Simulation summary

formula  symmetry  system  functional  remark  result
hexagonal Mg1 N1 Sc2  P6_3/mmc, #194  -3% biaxial strain parallel to (0001)  HSE06  -  density of states within about 0.2 eV of the Fermi level 0.670 states/eV per atom
monoclinic Co1 Ni1 Zr2  P2_1/m, #11  -  MACE-MPA-0 (machine-learned potential)  without LO-TO splitting  highest zone-center phonon 191 cm⁻¹
orthorhombic Au7 Y1 Zn5  Imm2, #44  -  r2SCAN  -  permittivity at 633 nm (ε1) -17; permittivity at 633 nm (ε2) 17
orthorhombic Ba4 In1 O8 Ta1  Cmmm, #65  at a temperature of 300 K  r2SCAN  -  frequency below which heat is carried (50%) 51 cm-1; frequency below which heat is carried (90%) 255 cm-1
monoclinic Ca2 O8 Ti3  C2/m, #12  point defect H_i  r2SCAN with HSE06 band edges  further charges may be stable  zero phonon line (hole capture at charge 0) 3.73 eV; relaxation energy (hole capture at charge 0) 1.03 eV; mean phonon energy (hole capture at charge 0) 70 meV; lower bound on the Huang Rhys factor (hole capture at charge 0) 14.6; classical barrier to nonradiative capture (hole capture at charge 0) 1.78 eV; emission peak if radiative (hole capture at charge 0) 2.71 eV
hexagonal Ge2Bi2Te5  -  -  PBEsol  -  electron effective mass 0.13 electron masses
TiV2B2  P4/mbm  -  r2SCAN  -  absorption of a small sphere in water (400 to 700 nm) 12 μm²/μm³; absorption of a small sphere in water (700 to 1350 nm) 5.4 μm²/μm³
trigonal Ge1 Si1  P3m1, #156  under 4.5 GPa  PBEsol  -  lowest optical phonon at the zone centre (negative if imaginary) 55.22 cm⁻¹
monolayer BiOI on Ni(100)  -  -  r2SCAN+rVV10 with HSE06 band edges  this method failed a lab check: a barrier's change between two contacts, against spectra  hole barrier 2.517 eV
triclinic As2 Se4 Sr1  P1, #1  -  r2SCAN+rVV10  -  elastic constant (C11) 55.3 GPa; elastic constant (C12) 9.4 GPa; elastic constant (C13) 11.2 GPa; elastic constant (C22) 48.6 GPa; elastic constant (C23) 11.0 GPa; elastic constant (C33) 37.4 GPa
monoclinic Au2 Pd1  C2/m, #12  -  r2SCAN  metallic, and in good metals electrons carry most of the heat  bulk over shear modulus 5.57; longitudinal sound speed 3.49 km/s; transverse sound speed 1.33 km/s; mean sound speed 1.51 km/s; Debye temperature 176 K; minimum lattice thermal conductivity 0.53 W/(m K)
Cu2S(100) (P4_32_12) on GaAs(110) (F-43m)  -  -  r2SCAN+rVV10 with HSE06 band edges  -  valence offset (film less substrate) -0.237 eV; conduction offset (film less substrate) -0.226 eV
monoclinic F5 O7 V6  Pm, #6  -  r2SCAN+U  -  magnetic moment 0.61 μB per atom
SrMgSn(PO4)2  P-1  at 300 K  r2SCAN  -  lattice thermal conductivity within one 100 nm grain (a) 1.1 W/(m K); lattice thermal conductivity within one 100 nm grain (b) 1.2 W/(m K); lattice thermal conductivity within one 100 nm grain (c) 0.98 W/(m K)
rhombohedral Eu2 Re6 S11  R-3c, #167  -  r2SCAN  -  elastic constant (C11) 88.7 GPa; elastic constant (C12) 33.5 GPa; elastic constant (C13) 52.6 GPa; elastic constant (C33) 149 GPa; elastic constant (C44) 41.8 GPa; elastic constant (C14) -8.8 GPa
Pt2PdIn  P4/mmm  -  r2SCAN  -  electrons per atom (filled shells, Pt 5d) 9.0; band centre from the Fermi level (filled shells, Pt 5d) -2.89 eV; electrons per atom (filled shells, Pd 4d) 9.3; band centre from the Fermi level (filled shells, Pd 4d) -2.77 eV; electrons per atom (filled shells, In 5s) 1.1; band centre from the Fermi level (filled shells, In 5s) -6.22 eV